DFT results

Formula & Space group & System & Functional & Remark & Result & measured \\
\hline
CrB$_3$ (chromium boride) & R$\bar{3}$m & - & PBEsol & - & electronic density of states near the Fermi level (within about 0.2 eV) 0.189 states/eV per atom & - \\
Zn-Au-Al compound ZnAu$_2$Al & P4/mmm & at the lattice parameters of MgAu$_2$Al & optB86b-vdW & - & electronic density of states near the Fermi level (within about 0.2 eV) 0.259 states/eV per atom; average electron speed at the Fermi level 12.01 10⁵ m/s & - \\
Pb$_2$FeBiO$_6$ (lead iron bismuth oxide) & C2/m & - & r2SCAN & not the ground state & electronic density of states near the Fermi level (within about 0.2 eV) 0.027 states/eV per atom; spin polarization near the Fermi level 41.60 %; highest spin magnetic moment among all atomic sites 2.569 μ_B & - \\
Ta$_2$AlC MAX phase & P6$_3$/mmc & (10$\bar{1}$0) biaxial strain, ε = +2.4% & LDA & - & electronic density of states near the Fermi level (within about 0.2 eV) 0.354 states/eV per atom & - \\
CrSi & P213 & +3% biaxial strain in the (111) plane & r2SCAN & doubtful: the average over energy may be far from the value at the Fermi level itself, and can even change the other way & electronic density of states near the Fermi level (within about 0.2 eV) 1.032 states/eV per atom & - \\
manganese aluminum (MnAl) & Pm$\bar{3}$m & uniaxial strain ε = -1.5% along [111] & TM & - & electronic density of states near the Fermi level (within about 0.2 eV) 0.943 states/eV per atom; average electron speed at the Fermi level 2.793 10⁵ m/s; spin polarization near the Fermi level -83.20 %; highest spin magnetic moment among all atomic sites 1.894 μ_B; E$_{strain}$ 0.419 meV/atom; tension-positive uniaxial stress -2.018 GPa & unstrained MnAl (τ, P4/mmm): ordered moment = 1.94 μB (for Mn) \\
Ta-Cr compound Ta$_3$Cr$_2$ & I4/mmm & - & r2SCAN & - & electronic density of states near the Fermi level (within about 0.2 eV) 1.146 states/eV per atom & - \\
Sr-Au-Zn compound Sr$_2$AuZn & P2$_1$/m & - & LDA & - & electronic density of states near the Fermi level (within about 0.2 eV) 0.600 states/eV per atom & - \\
W-Cr-Fe-Al compound WCrFeAl & F$\bar{4}$3m & (110)-oriented surface, 4.1 Å thick & HSEsol & - & electronic density of states near the Fermi level (within about 0.2 eV) 0.531 states/eV per atom; spin polarization near the Fermi level 51.16 %; highest spin magnetic moment among all atomic sites 3.200 μ_B & - \\
PbCd2SnS4 & Pmmm & - & PBEsol & - & electronic density of states near the Fermi level (within about 0.2 eV) 0.163 states/eV per atom & - \\
Rb$_2$NaCaF$_6$ (rubidium sodium calcium fluoride) & Fm$\bar{3}$m & under an applied pressure of 12 GPa & HISS & doubtful: a missing or small moment may come from starting with too little spin, or none & electronic density of states near the Fermi level (within about 0.2 eV) 1.298 states/eV per atom & - \\
Fe-Pt-Pd-Ni compound FePtPdNi & P2/m & - & LDA & - & electronic density of states near the Fermi level (within about 0.2 eV) 1.022 states/eV per atom; average electron speed at the Fermi level 2.972 10⁵ m/s; spin polarization near the Fermi level -63.15 %; highest spin magnetic moment among all atomic sites 3.048 μ_B & - \\
BaLaSi$_2$Ge$_2$ & P$\bar{3}$m1 & - & HSE06 & - & electronic density of states near the Fermi level (within about 0.2 eV) 0.400 states/eV per atom & - \\
Ni3Al3Si & R-3m & - & PBEsol & - & electronic density of states near the Fermi level (within about 0.2 eV) 0.336 states/eV per atom; shear modulus (VRH average) 83.72 GPa; polycrystalline Young's modulus (Hill) 213.8 GPa; single-crystal elastic constant C11 295.3 GPa; single-crystal elastic constant C12 112.9 GPa; single-crystal elastic constant C13 79.80 GPa & - \\
AgCu2TiSe4 & I-42m & on the lattice of AgCu2SnSe4 & r2SCAN & - & electronic density of states near the Fermi level (within about 0.2 eV) 0.833 states/eV per atom & - \\
hafnium ditelluride (HfTe$_2$) & P6$_3$mc & - & r2SCAN & - & electronic density of states near the Fermi level (within about 0.2 eV) 0.189 states/eV per atom & - \\
CaAu$_3$Si (calcium gold silicide) & I4mm & - & r2SCAN & - & electronic density of states near the Fermi level (within about 0.2 eV) 0.344 states/eV per atom; Drude plasma energy ħω_p averaged over directions 5.945 eV; unscreened plasma energy in the basal plane 5.938 eV; ħω_p,c 5.959 eV; directionally averaged resistivity–mean free path product 12.88 10⁻¹⁶ Ω m²; (ρλ)_ab 12.63 10⁻¹⁶ Ω m² & - \\
OsOCl$_2$ & Immm & - & vdW-DF-cx & - & electronic density of states near the Fermi level (within about 0.2 eV) 0.223 states/eV per atom; average electron speed at the Fermi level 8.008 10⁵ m/s & - \\
Mg-Rh-Ga compound MgRh$_2$Ga & Fm$\bar{3}$m & at the lattice parameters of MgRh$_2$Si & N12 & - & electronic density of states near the Fermi level (within about 0.2 eV) 0.280 states/eV per atom; average electron speed at the Fermi level 7.893 10⁵ m/s & - \\
BaAuGe (barium gold germanide) & P$\bar{6}$m2 & (11$\bar{2}$0)-oriented surface, 8.9 Å thick & HSE06 & - & electronic density of states near the Fermi level (within about 0.2 eV) 0.823 states/eV per atom & - \\
IrPt2PdSi4 & Pm & +2% biaxial strain in the (010) plane, other dimensions held & r²SCAN+rVV10 & - & electronic density of states near the Fermi level (within about 0.2 eV) 0.226 states/eV per atom & - \\
(110) MnP-type palladium monogermanide surface & Pnma & 9.1 Å thick & r2SCAN & - & electronic density of states near the Fermi level (within about 0.2 eV) 0.328 states/eV per atom & - \\
CoPdSi$_4$ (cobalt palladium silicide) & R$\bar{3}$m & at the lattice parameters of RuPdSi$_4$ & r²SCAN+rVV10 & - & electronic density of states near the Fermi level (within about 0.2 eV) 0.188 states/eV per atom & - \\
Y4SiSe3 & I4/mmm & - & HLE17 & - & electronic density of states near the Fermi level (within about 0.2 eV) 0.361 states/eV per atom & - \\
Ta-Zn compound TaZn$_8$ & I4/mmm & (100)-oriented surface, 8.2 Å thick & r²SCAN+rVV10+SOC & - & electronic density of states near the Fermi level (within about 0.2 eV) 0.427 states/eV per atom & - \\
Pd-Pt-Al compound Pd$_2$Pt$_2$Al & I4/mmm & - & SCAN & - & electronic density of states near the Fermi level (within about 0.2 eV) 0.911 states/eV per atom & - \\
PdAuAg2In6 & P2 & - & SCAN & doubtful: the k-mesh, or the interpolation on it, may be too coarse & electronic density of states near the Fermi level (within about 0.2 eV) 0.339 states/eV per atom & - \\
ZrWFe2 & P4/mmm & - & HSE06 & - & electronic density of states near the Fermi level (within about 0.2 eV) 0.572 states/eV per atom; spin polarization near the Fermi level -13.86 %; highest spin magnetic moment among all atomic sites 2.917 μ_B & - \\
Zr4RuPd & P4/mmm & - & revTPSS & - & electronic density of states near the Fermi level (within about 0.2 eV) 0.793 states/eV per atom & - \\
La4SnSe3 & I4/mmm & +1.6% uniaxial strain along [100], other dimensions held & PBEsol & - & electronic density of states near the Fermi level (within about 0.2 eV) 0.463 states/eV per atom; E$_{strain}$ 3.658 meV/atom; tension-positive uniaxial stress 2.409 GPa & - \\
TiMo2TaSi4 & Pmm2 & -1.5% uniaxial strain along [010] & HSE06 & - & electronic density of states near the Fermi level (within about 0.2 eV) 0.342 states/eV per atom; E$_{strain}$ 3.026 meV/atom; tension-positive uniaxial stress -3.872 GPa & - \\
Sr-Mg-In compound SrMgIn$_3$ & I$\bar{4}$m2 & - & HISS & - & electronic density of states near the Fermi level (within about 0.2 eV) 0.214 states/eV per atom & - \\